Computed values

At the HSE06 + spin-orbit coupling level, electrons in La2Pt2O7 in Fd-3m shows a maximum power factor divided by relaxation time at 300 K of 7.6 ×10¹⁰ W/(m K² s), a maximum power factor divided by relaxation time at 600 K of 20 ×10¹⁰ W/(m K² s) and a maximum power factor divided by relaxation time at 900 K of 33 ×10¹⁰ W/(m K² s).
At the HSE06 + spin-orbit coupling level, electrons in AgHgPS4 in Pc shows a maximum power factor divided by relaxation time at 300 K of 3.7 ×10¹⁰ W/(m K² s), a maximum power factor divided by relaxation time at 600 K of 7.8 ×10¹⁰ W/(m K² s) and a maximum power factor divided by relaxation time at 900 K of 11 ×10¹⁰ W/(m K² s).
According to HSE06 + spin-orbit coupling, electrons in tetragonal WO3 in P4/ncc has a maximum power factor divided by relaxation time at 300 K of 15 ×10¹⁰ W/(m K² s), a maximum power factor divided by relaxation time at 600 K of 28 ×10¹⁰ W/(m K² s) and a maximum power factor divided by relaxation time at 900 K of 41 ×10¹⁰ W/(m K² s).
At the r²SCAN + spin-orbit coupling level, positive charge carriers (holes) in Ca₃AsCl₃ in Pm3̄m, no. 221 shows a peak relaxation-time-normalized power factor at 600 K with S at least 100 μV K⁻¹ in absolute value of 18 ×10¹⁰ W/(m K² s).
According to r²SCAN + spin-orbit coupling, electron carriers in wurtzite beryllium sulfide in P6₃mc, no. 186 has a peak relaxation-time-normalized power factor at 300 K with S at least 100 μV K⁻¹ in absolute value of 5.7 ×10¹⁰ W/(m K² s).
At the HSE06 + spin-orbit coupling level, electron carriers in zinc-blende aluminum antimonide shows a maximum power factor divided by relaxation time at 300 K of 22 ×10¹⁰ W/(m K² s), a maximum power factor divided by relaxation time at 600 K of 77 ×10¹⁰ W/(m K² s) and a maximum power factor divided by relaxation time at 900 K of 150 ×10¹⁰ W/(m K² s).
According to HSE06 + spin-orbit coupling, positive charge carriers (holes) in molybdenum dinitride (MoN₂) in P6̄m2, no. 187 has a peak relaxation-time-normalized power factor at 300 K with S at least 100 μV K⁻¹ in absolute value of 2.7 ×10¹⁰ W/(m K² s), a peak relaxation-time-normalized power factor at 600 K with S at least 100 μV K⁻¹ in absolute value of 12 ×10¹⁰ W/(m K² s) and a peak relaxation-time-normalized power factor at 900 K with S at least 100 μV K⁻¹ in absolute value of 24 ×10¹⁰ W/(m K² s).
According to DFT-HSE06, electrons in NaHoS2 in R-3m has a maximum power factor divided by relaxation time at 300 K of 12 ×10¹⁰ W/(m K² s), a maximum power factor divided by relaxation time at 600 K of 34 ×10¹⁰ W/(m K² s) and a maximum power factor divided by relaxation time at 900 K of 61 ×10¹⁰ W/(m K² s).
At the HSE06 + spin-orbit coupling level, electrons in Cs2AgNbS4 in Fddd shows a maximum power factor divided by relaxation time at 300 K of 9.4 ×10¹⁰ W/(m K² s).
At the r²SCAN + spin-orbit coupling level, electron carriers in Cu₄TiS₄ in I4̄2m, no. 121 shows a maximum power factor divided by relaxation time at 300 K of 12 ×10¹⁰ W/(m K² s), a maximum power factor divided by relaxation time at 600 K of 26 ×10¹⁰ W/(m K² s) and a maximum power factor divided by relaxation time at 900 K of 38 ×10¹⁰ W/(m K² s).
At the r²SCAN + spin-orbit coupling level, electron carriers in RbPbPS₄ in P2₁2₁2₁, no. 19 shows a maximum power factor divided by relaxation time at 300 K of 7.0 ×10¹⁰ W/(m K² s), a maximum power factor divided by relaxation time at 600 K of 15 ×10¹⁰ W/(m K² s) and a maximum power factor divided by relaxation time at 900 K of 22 ×10¹⁰ W/(m K² s).
According to r²SCAN + spin-orbit coupling, electron carriers in Mg(ClO₃)₂·2H₂O in P2₁/c, no. 14 has a maximum power factor divided by relaxation time at 300 K of 12 ×10¹⁰ W/(m K² s), a maximum power factor divided by relaxation time at 600 K of 27 ×10¹⁰ W/(m K² s) and a maximum power factor divided by relaxation time at 900 K of 35 ×10¹⁰ W/(m K² s).
At the r²SCAN + spin-orbit coupling level, electron carriers in HgGaSbTe in R3m, no. 160 (remark: The undoped crystal's own electrons and holes change the coefficient by 10 μV/K or more up to 10¹⁸ per cm³ at 300 K, up to 10¹⁹ at 600 K and up to 10¹⁹ at 900 K, and the second set's often at heavier doping and lower temperature too. Those values hang on the gap, and on giving electrons and holes the same relaxation time. r2SCAN can close a real gap. HSE06 gives these bands a gap of 0.01 eV) shows a maximum power factor divided by relaxation time at 300 K of 7.9 ×10¹⁰ W/(m K² s), a maximum power factor divided by relaxation time at 600 K of 27 ×10¹⁰ W/(m K² s) and a maximum power factor divided by relaxation time at 900 K of 51 ×10¹⁰ W/(m K² s).
At the r²SCAN + spin-orbit coupling level, electron carriers in SnICl in Pnma, no. 62 shows a maximum power factor divided by relaxation time at 300 K of 10 ×10¹⁰ W/(m K² s), a maximum power factor divided by relaxation time at 600 K of 27 ×10¹⁰ W/(m K² s) and a maximum power factor divided by relaxation time at 900 K of 41 ×10¹⁰ W/(m K² s).
According to HSE06 + spin-orbit coupling, positive charge carriers (holes) in Cu₂MgSiTe₃S in Cm, no. 8 has a peak relaxation-time-normalized power factor at 300 K with S at least 100 μV K⁻¹ in absolute value of 6.3 ×10¹⁰ W/(m K² s).
According to r²SCAN + spin-orbit coupling, electron carriers in BaAg₂TiS₄ in I222, no. 23 (remark: The undoped crystal's own electrons and holes change the coefficient by 10 μV/K or more up to 10¹⁸ per cm³ at 600 K and up to 10¹⁹ at 900 K, and the second set's often at heavier doping and lower temperature too. Those values, of which some even have their sign reversed, hang on the gap, and on giving electrons and holes the same relaxation time. r2SCAN usually makes a gap too narrow. HSE06 gives these bands a gap of 1.25 eV) has a maximum power factor divided by relaxation time at 300 K of 5.3 ×10¹⁰ W/(m K² s), a maximum power factor divided by relaxation time at 600 K of 15 ×10¹⁰ W/(m K² s) and a maximum power factor divided by relaxation time at 900 K of 23 ×10¹⁰ W/(m K² s).